DFT results

KFeH₄P₄O₁₄ in P-1 was studied in HSE06, where its optical dielectric constant equals 2.56, its refraction index equals 1.60, its refractive index anisotropy (Δn) equals 0.076, its normal-incidence reflectivity from ε_∞ equals 0.053 and its optical polarizability equals 22.0 Å³ per formula unit.

ScAsO₃ in R3m was studied in r²SCAN, where its optical dielectric constant equals 3.75, its ε_ion equals 5.54, its refraction index equals 1.94, its refractive index anisotropy (Δn) equals 0.126, its normal-incidence reflectivity from ε_∞ equals 0.102 and its optical polarizability equals 8.29 Å³ per formula unit.

BaLaMgTaO₆ in F-43m was studied in HSE06, where its optical dielectric constant equals 4.24, its refraction index equals 2.06, its refractive index anisotropy (Δn) equals 0.000, its normal-incidence reflectivity from ε_∞ equals 0.120 and its optical polarizability equals 16.2 Å³ per formula unit.

Within r²SCAN, NaBiO₂ in C2/c is found to have an optical dielectric constant of 4.76, an ε_ion of 13.0, a refraction index of 2.18, a refractive index anisotropy (Δn) of 0.242, a normal-incidence reflectivity from ε_∞ of 0.138 and an optical polarizability of 8.24 Å³ per formula unit.

Na₄SnO₄ in P-1 was studied in HSE06, where its optical dielectric constant equals 2.64, its refraction index equals 1.62, its refractive index anisotropy (Δn) equals 0.029, its normal-incidence reflectivity from ε_∞ equals 0.057 and its optical polarizability equals 11.3 Å³ per formula unit.

Experiment gives BaCl2 (α, Pnma) a refractive index of 1.73 (at 589 nm). Within r²SCAN and r²SCAN+rVV10, cubic BaCl₂ in Fm-3m is found to have an optical dielectric constant of 2.80, an ε_ion of 3.97, a refraction index of 1.67, a refractive index anisotropy (Δn) of 0.000, a normal-incidence reflectivity from ε_∞ of 0.064 and an optical polarizability of 8.68 Å³ per formula unit.

Within HSE06, TbBi₂O₄Br in P4/mmm is found to have an optical dielectric constant of 5.14, a refraction index of 2.27, a refractive index anisotropy (Δn) of 0.161, a normal-incidence reflectivity from ε_∞ of 0.150 and an optical polarizability of 19.4 Å³ per formula unit.

monoclinic double perovskite Sr₂SmNbO₆ was studied in r²SCAN, where its optical dielectric constant equals 4.29, its ε_ion equals 30.2, its refraction index equals 2.07, its refractive index anisotropy (Δn) equals 0.014, its normal-incidence reflectivity from ε_∞ equals 0.122 and its optical polarizability equals 18.1 Å³ per formula unit.

Cd₂AsCl₂ in P2₁/c was studied in r²SCAN and r²SCAN+rVV10 (remark: has imaginary modes), where its optical dielectric constant equals 5.32, its refraction index equals 2.31, its refractive index anisotropy (Δn) equals 0.036, its normal-incidence reflectivity from ε_∞ equals 0.156, its optical polarizability equals 17.9 Å³ per formula unit and its highest polar longitudinal optical phonon frequency equals 279 cm^-1.

Within r²SCAN, SrCa₃Ti₄O₁₂ in Pm is found to have an optical dielectric constant of 5.58, a refraction index of 2.36, a refractive index anisotropy (Δn) of 0.018, a normal-incidence reflectivity from ε_∞ of 0.164, an optical polarizability of 32.8 Å³ per formula unit and a highest polar longitudinal optical phonon frequency of 820 cm^-1.

YBiO₃ in Pnma was studied in r²SCAN, where its optical dielectric constant equals 5.10, its ε_ion equals 22.7, its refraction index equals 2.26, its refractive index anisotropy (Δn) equals 0.069, its normal-incidence reflectivity from ε_∞ equals 0.149 and its optical polarizability equals 10.4 Å³ per formula unit.

Within r²SCAN+rVV10 and HSE06, EuIBr in Pnma is found to have an optical dielectric constant of 4.37, an ε_ion of 5.80, a refraction index of 2.09, a refractive index anisotropy (Δn) of 0.005, a normal-incidence reflectivity from ε_∞ of 0.125 and an optical polarizability of 12.1 Å³ per formula unit.

Measurements on CaZn(CO3)2 (R-3) find a refractive index of 1.75 (minrecordite, at 589 nm, in the basal plane). minrecordite CaZn(CO₃)₂ was studied in HSE06, where its optical dielectric constant equals 2.80, its refraction index equals 1.67, its refractive index anisotropy (Δn) equals 0.189, its normal-incidence reflectivity from ε_∞ equals 0.063 and its optical polarizability equals 9.57 Å³ per formula unit.

güggenite (Cu₂MgO₃) was studied in HSE06, where its optical dielectric constant equals 4.72, its refraction index equals 2.17, its refractive index anisotropy (Δn) equals 0.452, its normal-incidence reflectivity from ε_∞ equals 0.137 and its optical polarizability equals 7.90 Å³ per formula unit.

NiV₃O₈ in P1 was studied in r²SCAN+U and HSE06, where its optical dielectric constant equals 5.62, its ε_ion equals 21.5, its refraction index equals 2.37, its refractive index anisotropy (Δn) equals 0.300, its normal-incidence reflectivity from ε_∞ equals 0.165 and its optical polarizability equals 19.8 Å³ per formula unit.

When CdS (P63mc) is measured, the size of the birefringence is 0.03 (single crystal). When CdS (wurtzite, P63mc) is measured, the electronic permittivity is 5.2 (averaged) and the refractive index is 2.529. CdS in R3m was studied in HSE06, where its optical dielectric constant equals 5.12, its refraction index equals 2.26, its refractive index anisotropy (Δn) equals 0.005, its normal-incidence reflectivity from ε_∞ equals 0.150 and its optical polarizability equals 6.92 Å³ per formula unit.